Computed values

| crystal | symmetry | system | theory | result |
|---|---|---|---|---|
| Zr4CrZn3 | P4/mmm | - | r2SCAN meta-GGA | L* 77; CIE 1976 a* coordinate 1; CIE 1976 b* coordinate 0.00; CIELAB chroma 1 |
| hexagonal AlAgY | #189 | - | DFT (PBEsol) | enthalpy of formation -0.46 eV atom⁻¹ |
| tetragonal FeCrNb2 | #123 | - | r2SCAN + SOC | magnetocrystalline anisotropy coefficient 0.33 MJ/m³; magnetocrystalline anisotropy energy 0.060 meV per magnetic atom; anisotropy field 3.4 T; hardness parameter κ 2.67; theoretical (BH)_max 11 kJ/m³; μ₀M_spin 0.24 T |
| monoclinic KZrHP2O8 | #13 | point defect F_O, 4g site at (0.25, 0.29, 0.21), under growth conditions most favorable to the defect | r2SCAN with HSE06 band edges | E_form (EF at midgap) 0.51 eV |
| Sc4MgRh5 | P4/mmm | - | r2SCAN meta-GGA | ε″ (interband, 0.5 eV) 72; ε″ (interband, 0.75 eV) 58; ε″ (interband, 1 eV) 48; ε″ (interband, 1.25 eV) 28; ε″ (interband, 1.5 eV) 21; ε″ (interband, 2 eV) 11 |
| Ba2PN3 | P-1 | - | r2SCAN meta-GGA | second-order elastic constant C45 -0.5 GPa; second-order elastic constant C46 0.7 GPa; second-order elastic constant C56 -7.6 GPa |
| tetragonal AlZn2CuSe4 | #121 | point defect V_Se | HSE06 hybrid DFT | (0/2+) thermodynamic transition level above the valence band edge 0.87 eV; (0/2+) thermodynamic transition level below the conduction band edge 1.37 eV; (-/0) thermodynamic transition level above the valence band edge 1.86 eV; (-/0) thermodynamic transition level below the conduction band edge 0.38 eV; (2-/-) thermodynamic transition level above the valence band edge 2.23 eV; (2-/-) thermodynamic transition level below the conduction band edge 0.01 eV |
| cubic sodium hexafluoroarsenate(V) | #225 | free carriers (electrons) | r2SCAN + SOC | thermopower S with 1e+18 carriers/cm³ at 600 K -567 μV/K; thermopower S with 1e+19 carriers/cm³ at 600 K -370 μV/K; thermopower S with 1e+20 carriers/cm³ at 600 K -184 μV/K; thermopower S with 1e+21 carriers/cm³ at 600 K -54 μV/K |
| Ti3Nb4Mo2 | C2/m | - | r2SCAN meta-GGA | enthalpy of formation -0.01 eV atom⁻¹ |
| rhombohedral Fe9Hf2Th | #166 | - | r2SCAN meta-GGA | shear elastic modulus 81 GPa; E 204 GPa |
| triclinic PdSBrCl | #2 | - | r2SCAN+rVV10 | hole eff. mass (10° from [11−1]) 1.1 m_e; hole mass mh at 20° off the b-axis 5.7 m_e; mh* (27° from a) 9.6 m_e |
| tetragonal Sn3RuSr | #107 | ruthenium-99 Mössbauer spectra | r2SCAN meta-GGA | Ru isomer shift relative to Ru metal -0.47 mm/s; Ru quadrupole coupling constant 0.24 mm/s; Ru-site Vzz 3.04 ×10²¹ V/m²; EFG asymmetry (Ru) 0.00 |